Simulation summary

Zn2Mg2S3Se (Pm), uniaxial [010] strain of -0.8% | PBEsol | lowest zone-centre optic mode frequency (negative when imaginary): 62.00 cm^-1 | average high-frequency dielectric constant: 5.256 | directionally averaged long-wavelength refractive index: 2.293
antiperovskite Sc3InN (Pm-3m), -3% uniaxial strain along [111] | HISS | lowest zone-centre optic mode frequency (negative when imaginary): 159.1 cm^-1